Simulation summary

| Formula | Symmetry | System | Theory | Theoretical band gap [eV] |
|---|---|---|---|---|
| (001)-oriented orthorhombic TaNiGe surface | Pnma | film thickness 7.1 Å | HSEsol | 0.0 |